According to LDA, magnesium iodide (MgI2) (P4_2/nmc) has a unit cell volume (6 atoms) of 226.1 Å³. At the r2SCAN level, Co3Si2 (P-3m1) shows a unit cell volume of 56.25 Å³, a number of atoms in the cell of 5 and a volume per atom of 11.25 Å³. According to r2SCAN+rVV10, KLiTl2Cl8 (I-4) has a unit cell volume of 643.9 Å³ and a number of formula units Z of 2. At the MACE-MPA-0 (machine-learned potential) level, N5V3 (Cmcm) shows a unit cell volume of 333.9 Å³ and a number of atoms in the cell of 32. According to r2SCAN, Ag6Ca2La (P6/mmm) has a unit cell volume (Z = 1) of 215.0 Å³ and a volume per atom of 23.89 Å³. At the WC level, Ti5Si (R32) shows a unit cell volume (hexagonal axes) of 283.9 Å³ and a number of atoms in the cell of 18. According to PBE, gray antimony (Sb) has a unit cell volume (hexagonal axes) of 191.2 Å³ and a number of atoms in the cell of 6. According to r2SCAN+D4+SOC, AuBa4Zn (P4/mmm) has a unit cell volume of 254.2 Å³ and a number of atoms in the cell of 6. At the PBEsol level, rock-salt calcium oxide (Fm-3m) shows a unit cell volume (Z = 4) of 108.9 Å³ and a volume per atom of 13.62 Å³. According to PBE, Cs2NaBiCl6 (Fm-3m) has a unit cell volume of 1352 Å³, a number of formula units Z of 4 and a volume per atom of 33.81 Å³. At the r2SCAN+rVV10 level, K2PdSSe (C2/m) shows a unit cell volume of 500.6 Å³ and a number of atoms in the cell of 20. At the PET-OMat-S (machine-learned potential) level, As2Fe2SeTe (P-1) shows a unit cell volume of 205.4 Å³, a number of formula units Z of 2 and a volume per atom of 17.11 Å³. According to PET-MAD-S 1.6 (machine-learned potential), FH3Hf2Te2 (Fmmm) has a unit cell volume of 706.8 Å³, a number of atoms in the cell of 32 and a volume per atom of 22.09 Å³. According to r2SCAN, AlPO4 (P-1) has a unit cell volume (36 atoms) of 735.5 Å³. According to r2SCAN, AuBa2Ir (P-3m1) has a unit cell volume of 125.0 Å³, a number of formula units Z of 1 and a volume per atom of 31.25 Å³. According to r2SCAN, Hg3ZnTe4 (Amm2) has a unit cell volume of 540.2 Å³ and a number of atoms in the cell of 16. According to SCAN, Cs (Im-3m) has a unit cell volume of 236.1 Å³ and a number of atoms in the cell of 2. At the r2SCANh level, W (Im-3m) shows a unit cell volume (2 atoms) of 31.70 Å³ and a volume per atom of 15.85 Å³. At the r2SCAN level, NiZr2 (I4/mcm) shows a unit cell volume (12 atoms) of 219.4 Å³. At the r2SCAN level, BaMgO8Si2Sr2 (P-3m1) shows a unit cell volume of 183.5 Å³, a number of formula units Z of 1 and a volume per atom of 13.11 Å³. According to r2SCAN+rVV10, R-niobium pentoxide has a unit cell volume (Z = 2) of 195.0 Å³ and a volume per atom of 13.93 Å³. At the SevenNet-l3i5 (machine-learned potential) level, GeO2Zn (Cmc2_1) shows a unit cell volume of 195.5 Å³, a number of formula units Z of 4 and a volume per atom of 12.22 Å³. At the PET-OMat-S (machine-learned potential) level, Ag3Pt (Pnnm) shows a unit cell volume (8 atoms) of 136.4 Å³. At the PBEsol level, AlGa2Sb3 (C222) shows a unit cell volume of 690.1 Å³ and a number of atoms in the cell of 24.